compound  space group  system  method  remark  surface energy σ [J/m²]
(30-32)-oriented CaY₂Ga₆ surface  P6/mmm, #191  -  r2SCAN meta-GGA  -  1.18
Sr2HfS4  Pbam  (201) surface  r2SCAN meta-GGA  -  0.39
(001)-oriented Ba₂SiSe₄ surface  P2₁/m, #11  outermost layer Ba, subsurface Se  r2SCAN+rVV10  -  0.47
(11-21)-oriented SrP surface  P-62m, #189  -  r2SCAN+rVV10  may be polar  0.97